Calculations on P on Se's site in delta-GaSe [P63mc] (site 2b at 1/3 2/3 0.61, in the growth that favours it most) with r2SCAN+rVV10 with HSE06 band edges yield a ΔHf (EF = E_VBM + Eg/2) of 0.62 eV.
With r²SCAN, we obtain for Sr4Th3ZrN8 [R-3m] an E_above_hull of 38 meV per atom, an atomisation energy per atom of 5.82 eV per atom, a density ρ of 7.48 g/cc and a formation enthalpy with spin-orbit coupling of -1.507 eV per atom.
Calculations on the point defect O_i in BaGeOF4 [Pbcm] (at the allowed chemical potentials that minimize its formation energy) with r2SCAN with HSE06 band edges yield a ΔHf (EF = E_VBM + Eg/2) of 3.13 eV.
Calculations on SmRh2Ge2 [P4/nmm] with r²SCAN yield a density ρ of 9.33 g/cc, an energy above the convex hull of competing phases of 36 meV per atom and a DOS at EF of 0.55 per eV per atom.